Calculated properties

[HISS+SOC] KCaBrI2 (P21/m), (100) surface, 17.5 Å film: surface ionisation energy = 7.15 eV
[r2SCAN+U+rVV10 shifted to the HSE06 gap] Br8 Mn1 Sr3 (C222): refractive index n (λ → ∞) = 1.72, clamped-ion dielectric permittivity ε(∞) = 2.95, refractive index at 589 nm = 1.75, zero-frequency electronic birefringence Δn(0) = 0.018, 589 nm birefringence = 0.020, νd = 34
[r2SCAN meta-GGA] GdPtSb (F-43m): hydrostatic pressure coefficient of the energy gap = 67.2 meV/GPa, theoretical hydrostatic deformation potential of the gap (dE_g/dlnV) = -7.03 eV, theoretical dE_g^dir/d ln V = -7.03 eV, logarithmic volume derivative of the magnetic moment = 0.02, bulk modulus B = 105 GPa
[r2SCAN+rVV10] Bi1 Rb1 Rh2 Sb1 (I4mm): atomic volume = 26.4 Å^3/atom
[r2SCAN+rVV10] Cu1 Sc1 Te5 Y2 (Cmc2_1): average volume of yttrium atoms by Bader partitioning = 16.8 Å^3, average volume of copper atoms by Bader partitioning = 15.1 Å^3, average volume of scandium atoms by Bader partitioning = 11.5 Å^3, average volume of tellurium atoms by Bader partitioning = 36.5 Å^3
[MACE-MPA-0 (machine-learned potential)] YZr3 (Pmm2) (remark: without LO-TO splitting): highest-frequency Γ mode without LO–TO splitting = 127 cm⁻¹
[SevenNet-0+D3(BJ) (machine-learned potential)] F3 P1 S1 (Pmn2_1) (remark: doubtful: it relaxed to a cell whose proportions differ from the given one's by over 8%): atomic volume = 17.6 Å^3/atom
[r2SCAN meta-GGA] Ag5 Al2 Zn1 (Pbam): silver 4d occupation number per atom = 9.8, centre of gravity of the occupied Ag 4d states with respect to the Fermi energy = -5.57 eV, zinc 3d occupation number per atom = 10, centre of gravity of the occupied Zn 3d states with respect to the Fermi energy = -7.98 eV, aluminum 3p occupation number per atom = 2.7, centre of gravity of the occupied Al 3p states with respect to the Fermi energy = -3.64 eV
[DFT (PBEsol)] Co1 Fe6 Ni1 Pd8 (Cmmm): B0 = 199 GPa
[r2SCAN+rVV10 and r2SCAN] Ba1 Ca1 Cd1 Sb2 (Cmc2_1): square of the largest thickness-shear coupling factor k = 3.5 %, largest effective transverse piezoelectric coefficient of a clamped film = 0.56 C m⁻², highest piezoelectric harvester figure of merit = 1.9 GPa
[r2SCAN+rVV10] C6H17BClN (P2_1): heat of formation = -0.25 eV atom⁻¹
[PBEsol+DMFT at 600 K with a fixed double counting, paramagnetic] Fe1 Mn3 Si4 (R3): band gap of the paramagnetic state from DMFT = 0.0 eV, mass renormalisation factor within DMFT = 1.83, DMFT Sommerfeld coefficient per mole of formula units = 39.7 mJ/(mol K²), maximum DMFT instantaneous local moment √⟨m_z²⟩ = 2.00 Bohr magnetons, maximum persistent local magnetic moment along one axis in the paramagnetic state (DMFT) = 0.74 Bohr magnetons
[r2SCAN meta-GGA] Au9 Pd4 Sc11 (Cmmm): resistivity × MFP, worst axis = 23.7 ×10⁻¹⁶ Ω m²
[PBEsol with spin–orbit coupling] Ta3 W1 (Immm): Drude plasma frequency = 6.8 eV, square root of the mean-square Fermi velocity = 0.57 ×10⁶ m/s, DOS at EF summed over both spin channels = 0.93 per eV per atom, λep = 0.52, transport EPC parameter = 0.48, phonon energy ħω where cumulative λtr(ω) reaches λtr/2 = 16 meV
[MACE-MPA-0 (machine-learned potential)] Si1 Ta2 (P-3m1), -2% biaxial strain in the (10-10) plane: atomic volume = 16.8 Å^3/atom
[HSE06 hybrid DFT] Pt3 S8 Zr1 (P-3m1): theoretical lowest direct band-gap energy E_dir = 1.611 eV, hole effective mass mh* harmonically averaged over directions = 1.439 mₑ